r²SCAN predicts that La2Mn2Ge2C (C2/m, monoclinic) has a net spin moment of 0.00 μB/atom.
r²SCAN predicts that Ni3RuSi4 (Pm) has a net spin moment of 0.00 μB/atom.